Computed values

We ran r²SCAN+U+rVV10 on orthorhombic NaMnBr2Cl (Cmcm) and found that its E(VB) − E(VB−1) in the spin channel of the valence-band maximum is 0.00 eV. When tetragonal Sr2BiCoO6 (I4/m) is calculated with r²SCAN+U, the E(VB) − E(VB−1) in the spin channel of the valence-band maximum is 0.21 eV. We ran r²SCAN+U on triclinic Na2Li2MoO4 (P-1) and found that its E(VB) − E(VB−1) in the spin channel of the valence-band maximum is 0.36 eV. When hexagonal CsCr3S3 (P63/m) is calculated with DFT (r2SCAN), the E(VB) − E(VB−1) in the spin channel of the valence-band maximum is 0.00 eV. When Ba2CmWO6 (C2/m) is calculated with r²SCAN+U, the E(VB) − E(VB−1) in the spin channel of the valence-band maximum is 1.41 eV. When trigonal NiGaTeO6 (P-31c) is calculated with r²SCAN+U, the E(VB) − E(VB−1) in the spin channel of the valence-band maximum is 0.00 eV. We ran DFT (r2SCAN) on stannite-type Cu2CoSiS4 and found that its E(VB) − E(VB−1) in the spin channel of the valence-band maximum is 0.41 eV. When monoclinic SrCuAs2O7 (P21/c) is calculated with DFT (r2SCAN), the E(VB) − E(VB−1) in the spin channel of the valence-band maximum is 0.00 eV. We ran r²SCAN+rVV10 on triclinic Mn9Te8 (P1) and found that its E(VB) − E(VB−1) in the spin channel of the valence-band maximum is 0.17 eV. When rhombohedral Cs3Hg2MnCl9 (R-3m) is calculated with r²SCAN+U+rVV10, the E(VB) − E(VB−1) in the spin channel of the valence-band maximum is 0.05 eV. When RbNa2TiF6 (Pnnm) is calculated with r²SCAN+U, the E(VB) − E(VB−1) in the spin channel of the valence-band maximum is 0.00 eV. We ran r²SCAN+rVV10 on rhombohedral RbAc2US6 (R3) and found that its E(VB) − E(VB−1) in the spin channel of the valence-band maximum is 0.49 eV and its energy spacing ΔE between the α- and β-spin valence-band tops is 0.51 eV. We ran DFT (r2SCAN) on trigonal Tl3Zn2PdF9 (P-3m1) and found that its E(VB) − E(VB−1) in the spin channel of the valence-band maximum is 0.19 eV. When Y5CoTe4 (I4/m) is calculated with r²SCAN+rVV10, the E(VB) − E(VB−1) in the spin channel of the valence-band maximum is 0.15 eV. We ran r²SCAN+U on cubic SrCaFeNbO6 (F-43m) and found that its E(VB) − E(VB−1) in the spin channel of the valence-band maximum is 0.00 eV. When orthorhombic Cs3U2O7 (Cmcm) is calculated with r²SCAN+U, the E(VB) − E(VB−1) in the spin channel of the valence-band maximum is 0.00 eV and the energy spacing ΔE between the α- and β-spin valence-band tops is 0.71 eV. When tetragonal Fr4CrTe4 (I-42m) is calculated with r²SCAN+rVV10, the E(VB) − E(VB−1) in the spin channel of the valence-band maximum is 0.00 eV. We ran r²SCAN+U on Na2CrMoO4 (P2/m) and found that its E(VB) − E(VB−1) in the spin channel of the valence-band maximum is 0.11 eV. When orthorhombic Sr5Co2F16 (Ccce) is calculated with r²SCAN+U, the E(VB) − E(VB−1) in the spin channel of the valence-band maximum is 0.00 eV. We ran r²SCAN+U+rVV10 on triclinic C12H24Ca2CoN6O24 (P-1) and found that its E(VB) − E(VB−1) in the spin channel of the valence-band maximum is 0.33 eV and its energy spacing ΔE between the α- and β-spin valence-band tops is 0.35 eV. We ran DFT (r2SCAN) on double perovskite LiNd2IrO6 and found that its E(VB) − E(VB−1) in the spin channel of the valence-band maximum is 0.00 eV. We ran DFT (r2SCAN) on monoclinic SrEu(OH)2I2 (Cm) and found that its E(VB) − E(VB−1) in the spin channel of the valence-band maximum is 0.00 eV. We ran r²SCAN+U on rhombohedral Sr3Ce(CO3)3(PO4) (R3m) and found that its E(VB) − E(VB−1) in the spin channel of the valence-band maximum is 2.04 eV and its energy spacing ΔE between the α- and β-spin valence-band tops is 2.05 eV. When ponomarevite (K4Cu4OCl10) is calculated with DFT (r2SCAN), the E(VB) − E(VB−1) in the spin channel of the valence-band maximum is 0.00 eV.